Simulation summary

Formula, Space group, Functional, Remark, Result
PbGe5C2, P3m1, GFN1-xTB (tight binding), -, unit cell volume (Z = 1) 151.3 Å³
Mo1 N3 Y2, "Cmcm, no. 63", r2SCAN, -, unit cell volume (Z = 4) 317.0 Å³
Al2 Cu1 Li1 Se4, "I-42m, no. 121", PBEsol, -, volume of the conventional unit cell 348.5 Å³; number of formula units Z 2
Ni2 O6 Sr1 Te1, "R3, no. 146", r²SCAN+U, -, unit cell volume (hexagonal axes) 353.1 Å³; number of formula units Z 3
Sc4InGeC2, P-6m2, r²SCAN+SOC, -, unit cell volume (8 atoms) 140.8 Å³
Hf3Cu2Ga4, C2/m, r2SCAN, -, cell volume 292.7 Å³; number of formula units Z 2
Hg3S2F2, I213, r²SCAN+rVV10, -, unit cell volume 529.5 Å³; number of atoms in the cell 28
N9 O2 Rb1 Ti10, "R-3m, no. 166", r2SCAN, -, "cell volume V (hexagonal axes, Z = 3) 667.3 Å³"
RhGa4, P-421c, PBEsol, -, volume of the conventional unit cell (Z = 2) 159.5 Å³
B1 Co1 V2, "Cmcm, no. 63", PBEsol, -, unit cell volume 164.6 Å³; number of atoms in the cell 16; volume per atom 10.29 Å³
Mn2 S4 V1, "C2/m, no. 12", SevenNet-0 (machine-learned potential), -, volume of the conventional unit cell (14 atoms) 210.2 Å³
cubic BaPbO3, Pm-3m, MS2, -, unit cell volume (5 atoms) 79.82 Å³; volume per atom 15.96 Å³
Bi1 Cl6 Cs1 Hg1, "P312, no. 149", r²SCAN+rVV10, -, conventional cell volume (9 atoms) 318.9 Å³; volume per atom 35.43 Å³
Sn3CSi12, I-4m2, PET-OMAD-S (machine-learned potential), -, volume of the unit cell 665.4 Å³; number of atoms in the cell 32
C15 YPt2, -, PBE, -, unit cell volume (24 atoms) 454.7 Å³; volume per atom 18.94 Å³
Hf1 Ir1 Mo1 Zr1, "P4mm, no. 99", MS-B86bl, -, volume of the conventional unit cell (Z = 1) 70.94 Å³
Mg1 N6, "Fddd, no. 70", r2SCAN, doubtful: two programs disagree under PBEsol, cell volume V 962.9 Å³; number of atoms in the cell 56
Cl4 Mo1 O1, "I4, no. 79", optB88-vdW, -, unit cell volume (12 atoms) 275.4 Å³; volume per atom 22.95 Å³
TiTaC2, C2/m, PET-OMAD-S (machine-learned potential), -, unit cell volume (16 atoms) 166.9 Å³
Cs2TiF6, P-3m1, LDA, -, volume of the conventional unit cell (9 atoms) 149.2 Å³
cubic SrF2, Fm-3m, PBE, -, cell volume (Z = 4) 201.7 Å³; volume per atom 16.81 Å³
N3 Ta1 Th1, "Pnma, no. 62", B3LYP, -, unit cell volume (Z = 4) 331.2 Å³
Ag1 Na1 O1, "F-43m, no. 216", PBE, -, unit-cell volume (Z = 4) 185.7 Å³
Mg1 Sc5 Si1, "P2_1/m, no. 11", r2SCAN, -, unit-cell volume (Z = 8) 1278 Å³